{"formula": "Mg2Rh4Pt2B", "sg": "I4/mmm, no. 139", "xc": "DFT-r2SCAN", "abs. cross section per particle volume (small sphere in water, 400–700 nm) [μm²/μm³]": 17, "abs. cross section per particle volume (small sphere in water, 700–1350 nm) [μm²/μm³]": 3.7}
{"formula": "Ti3RuPd4", "sg": "P4/mmm, no. 123", "xc": "DFT-r2SCAN", "abs. cross section per particle volume (small sphere in water, 400–700 nm) [μm²/μm³]": 7.7, "abs. cross section per particle volume (small sphere in water, 700–1350 nm) [μm²/μm³]": 4.1}
{"formula": "BaGaSn", "sg": "P-6m2", "xc": "DFT-r2SCAN", "abs. cross section per particle volume (small sphere in water, 400–700 nm) [μm²/μm³]": 14, "abs. cross section per particle volume (small sphere in water, 700–1350 nm) [μm²/μm³]": 8.5}
{"formula": "PTeO5", "sg": "Pnma, no. 62", "xc": "DFT-r2SCAN", "abs. cross section per particle volume (small sphere in water, 400–700 nm) [μm²/μm³]": 4.6, "abs. cross section per particle volume (small sphere in water, 700–1350 nm) [μm²/μm³]": 20}
{"formula": "LaRh3Sn2", "sg": "P6mm, no. 183", "xc": "DFT-r2SCAN", "abs. cross section per particle volume (small sphere in water, 400–700 nm) [μm²/μm³]": 18, "abs. cross section per particle volume (small sphere in water, 700–1350 nm) [μm²/μm³]": 4.7}
{"formula": "VNi2Pd", "sg": "I4/mmm, no. 139", "xc": "DFT-r2SCAN", "abs. cross section per particle volume (small sphere in water, 400–700 nm) [μm²/μm³]": 7.1, "abs. cross section per particle volume (small sphere in water, 700–1350 nm) [μm²/μm³]": 2.5}
{"formula": "La3Pt2Ga3", "sg": "Cmcm", "xc": "DFT-r2SCAN", "abs. cross section per particle volume (small sphere in water, 400–700 nm) [μm²/μm³]": 24, "abs. cross section per particle volume (small sphere in water, 700–1350 nm) [μm²/μm³]": 5.7}
{"formula": "Ti3ZnB4", "sg": "Pmmm", "xc": "DFT-r2SCAN", "abs. cross section per particle volume (small sphere in water, 400–700 nm) [μm²/μm³]": 13, "abs. cross section per particle volume (small sphere in water, 700–1350 nm) [μm²/μm³]": 4.5}
{"formula": "ScRhGa", "sg": "P-62m", "xc": "DFT-r2SCAN", "abs. cross section per particle volume (small sphere in water, 400–700 nm) [μm²/μm³]": 14, "abs. cross section per particle volume (small sphere in water, 700–1350 nm) [μm²/μm³]": 6.3}
{"formula": "Sr2Au6ZnSi", "sg": "R-3m, no. 166", "xc": "DFT-r2SCAN", "abs. cross section per particle volume (small sphere in water, 400–700 nm) [μm²/μm³]": 25, "abs. cross section per particle volume (small sphere in water, 700–1350 nm) [μm²/μm³]": 5.8}
{"formula": "CaVNiP2", "sg": "I-4m2, no. 119", "xc": "DFT-r2SCAN", "abs. cross section per particle volume (small sphere in water, 400–700 nm) [μm²/μm³]": 17, "abs. cross section per particle volume (small sphere in water, 700–1350 nm) [μm²/μm³]": 5.3}
{"formula": "LaIrSiP", "sg": "P4/nmm, no. 129", "xc": "DFT-r2SCAN", "abs. cross section per particle volume (small sphere in water, 400–700 nm) [μm²/μm³]": 10, "abs. cross section per particle volume (small sphere in water, 700–1350 nm) [μm²/μm³]": 4.6}
{"formula": "Li2MgIr", "sg": "P-43m, no. 215", "xc": "DFT-r2SCAN", "abs. cross section per particle volume (small sphere in water, 400–700 nm) [μm²/μm³]": 19, "abs. cross section per particle volume (small sphere in water, 700–1350 nm) [μm²/μm³]": 4.1}
{"formula": "La3Ni2Si3", "sg": "Cmcm, no. 63", "xc": "DFT-r2SCAN", "abs. cross section per particle volume (small sphere in water, 400–700 nm) [μm²/μm³]": 15, "abs. cross section per particle volume (small sphere in water, 700–1350 nm) [μm²/μm³]": 6.3}
{"formula": "Sr3In3Ga2", "sg": "Cmcm", "xc": "DFT-r2SCAN", "abs. cross section per particle volume (small sphere in water, 400–700 nm) [μm²/μm³]": 13, "abs. cross section per particle volume (small sphere in water, 700–1350 nm) [μm²/μm³]": 4.1}
{"formula": "Ba2NiCuZn6", "sg": "Fm-3m, no. 225", "xc": "DFT-r2SCAN", "abs. cross section per particle volume (small sphere in water, 400–700 nm) [μm²/μm³]": 14, "abs. cross section per particle volume (small sphere in water, 700–1350 nm) [μm²/μm³]": 6.3}
{"formula": "V2Cr2C3", "sg": "C2/m, no. 12", "xc": "DFT-r2SCAN", "abs. cross section per particle volume (small sphere in water, 400–700 nm) [μm²/μm³]": 13, "abs. cross section per particle volume (small sphere in water, 700–1350 nm) [μm²/μm³]": 4.7}
{"formula": "PtAuZn4", "sg": "C2/m", "xc": "DFT-r2SCAN", "abs. cross section per particle volume (small sphere in water, 400–700 nm) [μm²/μm³]": 21, "abs. cross section per particle volume (small sphere in water, 700–1350 nm) [μm²/μm³]": 2.7}
{"formula": "Y2Sc3S7", "sg": "C2/m", "xc": "DFT-r2SCAN", "abs. cross section per particle volume (small sphere in water, 400–700 nm) [μm²/μm³]": 1.6, "abs. cross section per particle volume (small sphere in water, 700–1350 nm) [μm²/μm³]": 8.6}
{"formula": "Sr2RhPd3Ga4", "sg": "P-4m2, no. 115", "xc": "DFT-r2SCAN", "abs. cross section per particle volume (small sphere in water, 400–700 nm) [μm²/μm³]": 29, "abs. cross section per particle volume (small sphere in water, 700–1350 nm) [μm²/μm³]": 4.2}
{"formula": "Sc4RhGa3", "sg": "P4/mmm", "xc": "DFT-r2SCAN", "abs. cross section per particle volume (small sphere in water, 400–700 nm) [μm²/μm³]": 15, "abs. cross section per particle volume (small sphere in water, 700–1350 nm) [μm²/μm³]": 3.7}
{"formula": "FeNi2", "sg": "I41/amd, no. 141", "xc": "DFT-r2SCAN", "abs. cross section per particle volume (small sphere in water, 400–700 nm) [μm²/μm³]": 12, "abs. cross section per particle volume (small sphere in water, 700–1350 nm) [μm²/μm³]": 4.6}
{"formula": "LaCu4P3", "sg": "P4/nmm, no. 129", "xc": "DFT-r2SCAN", "abs. cross section per particle volume (small sphere in water, 400–700 nm) [μm²/μm³]": 9.9, "abs. cross section per particle volume (small sphere in water, 700–1350 nm) [μm²/μm³]": 2.8}
{"formula": "CaTaGe3", "sg": "P63/mmc, no. 194", "xc": "DFT-r2SCAN", "abs. cross section per particle volume (small sphere in water, 400–700 nm) [μm²/μm³]": 12, "abs. cross section per particle volume (small sphere in water, 700–1350 nm) [μm²/μm³]": 4.4}